amorphous SiO2/predominantly crystalline HfO2 with an oxide layer of 75% barium and 25% magnesium / r²SCAN (remark: a learned potential made the glass) / threshold shift: -1.314 V / added thickness: 2.721 Å / energy per cation from its crystalline oxide: -1.137 eV
amorphous SiO2/largely crystalline HfO2 with an oxide layer of 75% Ta and 25% V / r²SCAN (remark: a learned potential made the glass) / threshold shift: -0.199 V / added thickness: 3.387 Å / energy per cation from its crystalline oxide: 0.070 eV